Calculated properties

RbLa₂Ag₃Te₈ (Cm) by HSE => calculated bandgap energy 0.00 eV
Rb₂Li₂ZrS₄ (C2/m) by HSE => calculated bandgap energy 2.26 eV
Am₄Zr₃O₁₂ (P1̄) by HSE => calculated bandgap energy 2.92 eV
Na3Ba2NpS6 (C2/m) by r²SCAN+rVV10 => calculated bandgap energy 0.87 eV
La₆Bi₈O₂₁ (C2/m) by HSE => calculated bandgap energy 3.18 eV
tantalum diboride(100) surface (I4₁/amd), 6.4 Å thick layer by HSE => calculated bandgap energy 0.00 eV [experiment: bulk TaB2 (phase not stated): band gap 0 eV (metallic, no gap)]
C₁₆H₁₀N₄O₂ (P1̄) by r²SCAN+rVV10 => calculated bandgap energy 3.22 eV
Os₅Sn₂Si (I4/mmm) by BEEF-vdW => calculated bandgap energy 0.00 eV
ScFeSi (P4/nmm) by HSE => calculated bandgap energy 0.00 eV
NaSrSb (Pnma) by G0W0 with spin-orbit coupling => calculated bandgap energy 1.99 eV
LaIn (Cmcm) by r²SCAN => calculated bandgap energy 0.00 eV
SrCoAsO6 (P312), (11-20) surface, 4.9 Å film by HSE => calculated bandgap energy 2.62 eV